Computed values

1. Y-Pd-Cu-Al compound Y2PdCuAl4 in Amm2, #38: HSE formation energy per atom -0.73 eV per atom
2. GePbSi3C4Sn in P1: HSE formation energy per atom 0.45 eV per atom
3. AgAuTe4 (silver gold telluride) in P2/c, #13: BEEF-vdW formation energy per atom -0.06 eV per atom
4. boron trioxide in Cmc2_1, #36: r²SCAN formation energy per atom -2.51 eV per atom; vs measured: B2O3 (phase not stated): formation enthalpy -1273 kJ/mol (298 K)
5. Li2CaUCl8 (lithium calcium uranium chloride) in P-1, #2: r²SCAN+U formation energy per atom -2.21 eV per atom
6. Zn4Mg2S5Te in P3, #143: PET-OMAD-S (machine-learned potential) formation energy per atom -0.93 eV per atom
7. Mg2Ga2S2Se3 in P-3m1: HSE06+D3(BJ) formation energy per atom -1.17 eV per atom
8. CoAcGeH in P4/nmm, #129: r²SCAN formation energy per atom -0.59 eV per atom